- LaO4Sc2 in No. 63: DFT-r2SCAN occupation n_5d per La atom 1.3, centre of gravity of the occupied La 5d states with respect to the Fermi energy -5.90 eV, occupation n_4f per La atom 0.2, centre of gravity of the occupied La 4f states with respect to the Fermi energy -4.83 eV, occupation n_3d per Sc atom 1.3, centre of gravity of the occupied Sc 3d states with respect to the Fermi energy -5.61 eV
- C7H8CuN4S2 in No. 2: r2SCAN+rVV10 occupation n_3d per Cu atom 9.4, Cu 3d-band center vs. VBM (occupied states) -2.66 eV, occupation n_2p per C atom 2.5, C 2p-band center vs. VBM (occupied states) -5.81 eV, occupation n_2p per N atom 3.5, N 2p-band center vs. VBM (occupied states) -5.67 eV
- C26H30N4S4 in No. 2: r2SCAN+rVV10 occupation n_3p per S atom 3.8, S 3p-band center vs. VBM (occupied states) -3.81 eV
- Au4Cl3Cs8H in No. 166: r2SCAN+rVV10 occupation n_3p per Cl atom 5.8, Cl 3p-band center vs. VBM (occupied states) -2.72 eV
- Au4Mg2ScY in No. 166: DFT-r2SCAN occupation n_4d per Y atom 2.5, centre of gravity of the occupied Y 4d states with respect to the Fermi energy -2.63 eV, occupation n_3d per Sc atom 2.0, centre of gravity of the occupied Sc 3d states with respect to the Fermi energy -2.46 eV, occupation n_5d per Au atom 9.7, centre of gravity of the occupied Au 5d states with respect to the Fermi energy -5.00 eV
- Cd5SeTe4 in No. 156: r2SCAN+rVV10 occupation n_4p per Se atom 5.2, Se 4p-band center vs. VBM (occupied states) -2.46 eV
- Ir4Si3TiY2 in No. 115: DFT-r2SCAN occupation n_4d per Y atom 2.0, centre of gravity of the occupied Y 4d states with respect to the Fermi energy -2.92 eV, occupation n_3d per Ti atom 2.8, centre of gravity of the occupied Ti 3d states with respect to the Fermi energy -2.48 eV, occupation n_5d per Ir atom 8.1, centre of gravity of the occupied Ir 5d states with respect to the Fermi energy -3.46 eV
- H8Mg7O16P2 in No. 14: DFT-r2SCAN occupation n_1s per H atom 0.3, H 1s-band center vs. VBM (occupied states) -5.15 eV, occupation n_3p per P atom 1.0, P 3p-band center vs. VBM (occupied states) -4.77 eV, occupation n_2p per O atom 5.2, O 2p-band center vs. VBM (occupied states) -2.44 eV
- Ca3TeO6 in R-3: DFT-r2SCAN occupation n_5s per Te atom 0.6, Te 5s-band center vs. VBM (occupied states) -8.53 eV, occupation n_5p per Te atom 1.2, Te 5p-band center vs. VBM (occupied states) -4.65 eV, occupation n_2p per O atom 5.2, O 2p-band center vs. VBM (occupied states) -1.70 eV
- CaMn2Cm2Ti2O12 in P1: r2SCAN+U occupation n_3d per Ti atom 1.9, Ti 3d-band center vs. VBM (occupied states) -3.71 eV, occupation n_2p per O atom 4.9, O 2p-band center vs. VBM (occupied states) -2.80 eV
- CrLi4O6Sb in No. 5: r2SCAN+U occupation n_2p per O atom 5.2, O 2p-band center vs. VBM (occupied states) -2.98 eV
- MgMo2Si2 in No. 127: DFT-r2SCAN occupation n_4d per Mo atom 5.8, centre of gravity of the occupied Mo 4d states with respect to the Fermi energy -2.83 eV, occupation n_3p per Si atom 2.9, centre of gravity of the occupied Si 3p states with respect to the Fermi energy -4.56 eV
- Ga3La2Pd4Sb in No. 115: DFT-r2SCAN occupation n_5p per Sb atom 3.3, centre of gravity of the occupied Sb 5p states with respect to the Fermi energy -3.69 eV
- Ca3Fe2O7 in Cmc21: r2SCAN+U occupation n_3d per Fe atom 5.6, centre of gravity of the occupied Fe 3d states with respect to the Fermi energy -6.10 eV, occupation n_2p per O atom 5.2, centre of gravity of the occupied O 2p states with respect to the Fermi energy -2.71 eV
- LiSmP4O12 in C2/c: DFT-r2SCAN occupation n_5d per Sm atom 1.1, Sm 5d-band center vs. VBM (occupied states) -3.16 eV, occupation n_3p per P atom 1.1, P 3p-band center vs. VBM (occupied states) -5.36 eV, occupation n_2p per O atom 5.0, O 2p-band center vs. VBM (occupied states) -2.50 eV
- FeNi4S4 in No. 121: DFT-r2SCAN occupation n_3d per Ni atom 8.8, centre of gravity of the occupied Ni 3d states with respect to the Fermi energy -2.02 eV, occupation n_3d per Fe atom 6.7, centre of gravity of the occupied Fe 3d states with respect to the Fermi energy -3.20 eV, occupation n_3p per S atom 4.7, centre of gravity of the occupied S 3p states with respect to the Fermi energy -5.26 eV
- Rb3LiPu2Se6 in C2/m: r2SCAN+rVV10 occupation n_4p per Rb atom 6.0, Rb 4p-band center vs. VBM (occupied states) -10.73 eV, occupation n_6d per Pu atom 2.4, occupation n_5f per Pu atom 5.1, Pu 5f-band center vs. VBM (occupied states) -1.26 eV, occupation n_4p per Se atom 4.7
- GaZn6 in No. 148: DFT-r2SCAN occupation n_3d per Zn atom 10, centre of gravity of the occupied Zn 3d states with respect to the Fermi energy -7.84 eV, occupation n_4s per Ga atom 1.7, centre of gravity of the occupied Ga 4s states with respect to the Fermi energy -6.08 eV, occupation n_4p per Ga atom 3.0, centre of gravity of the occupied Ga 4p states with respect to the Fermi energy -3.92 eV
- BaCuO8S2 in No. 2: r2SCAN+U occupation n_5p per Ba atom 6.0, Ba 5p-band center vs. VBM (occupied states) -10.48 eV, occupation n_3d per Cu atom 9.1, Cu 3d-band center vs. VBM (occupied states) -3.13 eV, occupation n_3p per S atom 1.2, S 3p-band center vs. VBM (occupied states) -6.20 eV
- CH3N2ORb in No. 61: r2SCAN+rVV10 occupation n_4p per Rb atom 6.0, Rb 4p-band center vs. VBM (occupied states) -9.25 eV, occupation n_2p per C atom 1.7, C 2p-band center vs. VBM (occupied states) -5.57 eV, occupation n_2p per O atom 4.8, O 2p-band center vs. VBM (occupied states) -2.58 eV
- Mg14NbSb in No. 187: DFT-r2SCAN occupation n_4d per Nb atom 5.3, centre of gravity of the occupied Nb 4d states with respect to the Fermi energy -1.20 eV, occupation n_5s per Sb atom 1.9, centre of gravity of the occupied Sb 5s states with respect to the Fermi energy -9.81 eV, occupation n_5p per Sb atom 4.8, centre of gravity of the occupied Sb 5p states with respect to the Fermi energy -3.43 eV
- NaCa2OsO6 in P21/c: DFT-r2SCAN occupation n_5d per Os atom 4.8, centre of gravity of the occupied Os 5d states with respect to the Fermi energy -6.57 eV, occupation n_2p per O atom 5.0, centre of gravity of the occupied O 2p states with respect to the Fermi energy -3.57 eV
- LiCa2PaS5 in Cmc21: r2SCAN+rVV10 occupation n_6d per Pa atom 2.7, occupation n_5f per Pa atom 1.7, Pa 5f-band center vs. VBM (occupied states) -1.12 eV, occupation n_3p per S atom 4.9, S 3p-band center vs. VBM (occupied states) -1.53 eV
- CoPtTiZn in No. 216: DFT-r2SCAN occupation n_3d per Ti atom 3.0, centre of gravity of the occupied Ti 3d states with respect to the Fermi energy -2.49 eV, occupation n_3d per Co atom 7.9, centre of gravity of the occupied Co 3d states with respect to the Fermi energy -2.21 eV, occupation n_5d per Pt atom 9.0, centre of gravity of the occupied Pt 5d states with respect to the Fermi energy -4.24 eV